First-principles data

According to DFT-r2SCAN, the scandium zinc aluminum silicide Sc₃ZnAl₃Si₂ (space group P6̄2m, no. 189) has a unscreened plasma energy of free electrons of 3.36 eV, a least unscreened plasma energy over polarisations of 2.80 eV, a lowest plasmon of 15.65 eV, a sunlight absorbed by an opaque piece of 44 %, a daylight through a 10 nm film of 16 % and a width of hyperbolic range of 0.00 eV.